Computed values

Task: estimate the HSE result for GaB3As2BiSb (#8).
Answer: theoretical band gap 0.00 eV

Task: estimate the r²SCAN result for IrAc2LiO6 (#148).
Answer: site moments (Ir) 0.84 μB and site moments (O) 0.12 μB

Q: What does r2SCAN+rVV10 give for Pr10C4Br15 (#2)?
A: The plasma frequency is 0.96 eV, the rms Fermi velocity is 3.01 ×10⁵ m/s, the resistivity times mean free path is 161 ×10⁻¹⁶ Ω m², the lowest plasma frequency is 0.12 eV, the highest plasma frequency is 1.64 eV and the resistivity times mean free path along best axis is 55.8 ×10⁻¹⁶ Ω m².

Task: estimate the r²SCAN result for the (132) surface of Ti5VC3 (C2/m).
Answer: surface energy 2.12 J/m2

Task: estimate the r²SCAN result for Y8Ge5As (#82).
Answer: field gradient Vzz (As) 8.12 ×10²¹ V/m², field gradient's asymmetry (As) 0.00, quadrupole coupling size (As) 61.0 MHz and highest NQR line (As) 30.5 MHz

Q: What does r2SCAN+U give for La2NiRhO6 (C2/m)?
A: The bulk over shear modulus is 3.61, the longitudinal sound speed is 5.69 km/s, the transverse sound speed is 2.56 km/s, the mean sound speed is 2.89 km/s, the Debye temperature is 373 K and the minimum lattice thermal conductivity is 1.1 W/(m K).

Q: What does MACE-MPA-0 (machine-learned potential) give for Fe2Pt5Ni (#139) (under biaxial strain of -1.2% in the (001) plane)?
A: The volume is 14.3 Å³/atom.

Q: What does r2SCAN with HSE06 band edges give for a Si-on-As substitution (Si_As) in SrZr4As6O24 (#148) (remark: further charges may be stable)?
A: The zero phonon line (electron capture at charge 0) is 4.94 eV, the relaxation energy (electron capture at charge 0) is 1.14 eV, the mean phonon energy (electron capture at charge 0) is 70 meV, the lower bound on the Huang Rhys factor (electron capture at charge 0) is 16.1, the classical barrier to nonradiative capture (electron capture at charge 0) is 3.18 eV and the emission peak if radiative (electron capture at charge 0) is 3.80 eV.

Q: What does r2SCAN shifted to the HSE06 gap+SOC give for BiRhSe3O9 (#19)?
A: The refractive index at long wavelengths is 2.07, the electronic permittivity is 4.30, the refractive index at 589 nm is 2.14, the birefringence at long wavelengths is 0.046, the birefringence at 589 nm is 0.051 and the Abbe number is 21.

Task: estimate the SevenNet-0+D3(BJ) (machine-learned potential) result for chalcopyrite zinc tin antimonide ((110) biaxial strain, ε∥ = +1.5%, ε⊥ = 0).
Answer: lowest optical phonon at the zone centre (negative if imaginary) 48.65 cm⁻¹

Task: estimate the GGA-PBEsol result for the (001) surface of CaFeGe2O6 (C2/c) (7.8 Å film).
Answer: work function 3.51 eV

Q: What does r²SCAN give for a V9S8(001) slab (#1) (terminated by V2S2 over S, from the bulk band edges)?
A: The surface electron affinity is 3.85 eV.

Q: What does HSE06+SOC give for electrons in chalcopyrite CdGeAs2 (I-42d)?
A: The highest power factor over relaxation time (with a coefficient of at least 100 microvolt per K, 900 K) is 4.0 ×10¹⁰ W/(m K² s).

Q: What does r²SCAN give for MgAgF3 (#167)?
A: The field gradient Vzz (F) is 2.37 ×10²¹ V/m² and the field gradient's asymmetry (F) is 0.77.

Q: What does r2SCAN+rVV10 give for 4H-SiC (P63mc)?
A: The density is 3.23 g/cm³, the energy above competing phases is -323 meV/atom and the cohesive energy is 6.59 eV/atom.
In the lab, it shows a density of 3.2 g/cm³ (4-layer polytype, ceramic, sintered, mixed 4H/6H, powder with 1.69 wt% O). In the lab, SiC (phase not stated) shows a cohesive energy of 1230 kJ/mol, or 6.374 eV per atom (298 K, enthalpy of atomization at 25 C).

Task: estimate the r²SCAN result for BaRu2Ge2 (I4/mmm).
Answer: plasma frequency 2.85 eV, rms Fermi velocity 4.30 ×10⁵ m/s, resistivity times mean free path 27.5 ×10⁻¹⁶ Ω m², lowest plasma frequency 2.52 eV, highest plasma frequency 3.00 eV and resistivity times mean free path along best axis 25.5 ×10⁻¹⁶ Ω m²